First-principles data

r²SCAN+rVV10 shifted to the HSE06 gap predicts that NpLi2Rb3Cl9 (#164) has an ordinary index no at 589 nm (E ⊥ c) of 1.73 and a c-axis refractive index at 589 nm of 1.75.

r²SCAN shifted to the HSE06 gap gives TiGa5Y3O14 (#150) an ordinary index no at 589 nm (E ⊥ c) of 1.92 and a c-axis refractive index at 589 nm of 1.99.

r²SCAN+rVV10 shifted to the HSE06 gap predicts that RuTl3Br7 (#1) has a n(589 nm) at 53° from the a axis of 2.60, a n(589 nm) at 38° from the a axis of 2.48 and a refractive index n at 31° from [010] (λ = 589 nm) of 2.69.

r²SCAN+U shifted to the HSE06 gap gives Fe2OF3 (#8) a refractive index nb at 589 nm of 1.74, an index of refraction at 589 nm for light polarized 14° from the c-axis of 1.76 and a n(589 nm) at 58° from the a axis of 2.12.

r²SCAN+rVV10 shifted to the HSE06 gap predicts that Pu2NpK2S6 (#12) has a n(589 nm) nearly ⊥ ab of 2.10, a n(589 nm) at 3° from the a axis of 3.15 and a refractive index nb at 589 nm of 3.31.

r²SCAN shifted to the HSE06 gap gives Nb2Sr4O9 (#176) an ordinary index no at 589 nm (E ⊥ c) of 1.97 and a c-axis refractive index at 589 nm of 1.87.

r²SCAN+rVV10 shifted to the HSE06 gap predicts that C20H15Br2NO (#2) has a n(589 nm) at 38° from the a axis of 1.79, an index of refraction at 589 nm for light polarized 55° from the c-axis of 1.98 and an index of refraction at 589 nm for light polarized 36° from the c-axis of 2.19.

r²SCAN shifted to the HSE06 gap gives Ag3Mg2F7 (I4/mmm) an ordinary index no at 589 nm (E ⊥ c) of 1.63 and a c-axis refractive index at 589 nm of 1.61.

r²SCAN shifted to the HSE06 gap predicts that TiKRb2OF5 (#107) has an ordinary index no at 589 nm (E ⊥ c) of 1.49 and a c-axis refractive index at 589 nm of 1.61.

r²SCAN+rVV10 shifted to the HSE06 gap gives C17H12N2O (#2) a n(589 nm) at 9° from the a axis of 1.59, a refractive index n at 43° from [010] (λ = 589 nm) of 2.01 and an index of refraction at 589 nm for light polarized 27° from the c-axis of 2.46.

r²SCAN shifted to the HSE06 gap gives InEr3Na4O8 (#166) an ordinary index no at 589 nm (E ⊥ c) of 1.88 and a c-axis refractive index at 589 nm of 1.79.

r²SCAN+rVV10 shifted to the HSE06 gap predicts that AlY3Te6 (#36) has a real part of the refractive index for E ∥ a at 589 nm of 3.45, a refractive index nb at 589 nm of 3.48 and a c-axis refractive index at 589 nm of 3.38.

r²SCAN+rVV10 shifted to the HSE06 gap predicts that C7H12ClCuN5O6 (P-1) has a refractive index n at 37° from [010] (λ = 589 nm) of 1.61, a n(589 nm) at 21° from the a axis of 1.86 and an index of refraction at 589 nm for light polarized 16° from the c-axis of 1.97.

r²SCAN shifted to the HSE06 gap gives sodium antimonite (#15) a refractive index nb at 589 nm of 2.00, a n(589 nm) at 24° from the a axis of 2.17 and an index of refraction at 589 nm for light polarized 62° from the c-axis of 2.24.

r²SCAN+rVV10 shifted to the HSE06 gap gives PdBiCl6 (#12) an index of refraction at 589 nm for light polarized 34° from the c-axis of 1.10, a refractive index nb at 589 nm of 0.95 and a n(589 nm) at 13° from the a axis of 2.32.

r²SCAN+rVV10 shifted to the HSE06 gap gives rubidium lead iodide (#62) a real part of the refractive index for E ∥ a at 589 nm of 2.32, a refractive index nb at 589 nm of 2.40 and a c-axis refractive index at 589 nm of 2.35.

r²SCAN shifted to the HSE06 gap gives Sr2BaTeO6 (#14) a n(589 nm) nearly ⊥ ab of 1.84, a n(589 nm) at 3° from the a axis of 1.86 and a refractive index nb at 589 nm of 1.87.

r²SCAN shifted to the HSE06 gap gives hexagonal lanthanum oxysulfide an ordinary index no at 589 nm (E ⊥ c) of 2.21 and a c-axis refractive index at 589 nm of 2.23. In experiments on La2O2S (P-3m1), the refractive index is 2.21.

r²SCAN shifted to the HSE06 gap gives ZrCeN2Te (#11) a refractive index nb at 589 nm of 3.63, a n(589 nm) at 9° from the a axis of 3.63 and a n(589 nm) nearly ⊥ ab of 4.12.

r²SCAN shifted to the HSE06 gap gives potassium uranate (#139) an ordinary index no at 589 nm (E ⊥ c) of 1.87 and a c-axis refractive index at 589 nm of 1.88.

r²SCAN+U+rVV10 shifted to the HSE06 gap predicts that NH4MnBr3 (#173) has an ordinary index no at 589 nm (E ⊥ c) of 1.85 and a c-axis refractive index at 589 nm of 1.84.

r²SCAN+rVV10 shifted to the HSE06 gap gives KTl2BiBr6 (R3) an ordinary index no at 589 nm (E ⊥ c) of 2.14 and a c-axis refractive index at 589 nm of 2.10.

r²SCAN+rVV10 shifted to the HSE06 gap predicts that C38H12F10N4 (P-1) has a n(589 nm) at 19° from the a axis of 1.74, a n(589 nm) nearly ⊥ ab of 2.31 and a refractive index n at 26° from [010] (λ = 589 nm) of 4.41.

r²SCAN+rVV10 shifted to the HSE06 gap gives KRb4CsSb2 (#187) an ordinary index no at 589 nm (E ⊥ c) of 2.46 and a c-axis refractive index at 589 nm of 2.67.